At the DFT-PBEsol level, Ag5AuIn2 (C222, orthorhombic) shows a unit cell volume (16 atoms) of 283.7 Å³.
According to r2SCAN+rVV10, Zr3FeAl3Si2 (P-62m) has a volume of the unit cell of 147.2 Å³, a number of formula units Z of 1 and a volume per atom of 16.36 Å³.
According to optB88-vdW, TaWV2Ge2 (P4mm, tetragonal) has a unit cell volume of 90.91 Å³, a number of formula units Z of 1 and a volume per atom of 15.15 Å³.
At the DFT (r2SCAN) level, YZr2Co2 (I4/mmm, tetragonal) shows a volume of the unit cell (Z = 2) of 195.7 Å³ and a volume per atom of 19.57 Å³.
At the MACE-MPA-0 (machine-learned potential) level, S (P3121) (remark: doubtful: it relaxed to a cell whose proportions differ from the given one's by over 8%) shows a volume of the conventional unit cell (3 atoms) of 112.2 Å³.
At the r2SCAN+SOC level, VW3N4 (Imm2, orthorhombic) shows a volume of the unit cell of 156.7 Å³ and a number of formula units Z of 2.
According to GFN1-xTB (tight binding), ordered Sn0.25Ge0.5Si0.25 (Cm, monoclinic) has a unit cell volume (16 atoms) of 407.4 Å³.
At the SevenNet-l3i5 (machine-learned potential) level, Na2Pb6BiSbO12 (R-3) shows a unit cell volume (hexagonal axes) of 1071 Å³ and a number of atoms in the cell of 66.
At the DFT (r2SCAN) level, MgBeSi2As4 (I-4, tetragonal) shows a volume of the conventional unit cell of 338.6 Å³ and a number of atoms in the cell of 16.
At the DFT-PBE level, antiperovskite Ti3InC shows a unit cell volume of 77.19 Å³ and a number of atoms in the cell of 5.
According to DFT-PBEsol, Si2GeN4 (P21/m) has a unit cell volume of 155.0 Å³ and a number of atoms in the cell of 14.
At the HSEsol level, CaYAg2Ge2 (P-3m1, trigonal) shows a cell volume V of 127.5 Å³ and a number of formula units Z of 1.